Within DFT-PBEsol, Fe1 Ta5 (P4/mmm) (remark: without LO-TO splitting) is found to have a top zone-centre optical mode of 230 cm^-1.